First-principles data

crystal  method  shortest distance across [Å]  interface dipole [eV]
Pm-3m HoRh(110) on P4mm PbTiO3(100)  r2SCAN+rVV10  2.18  0.17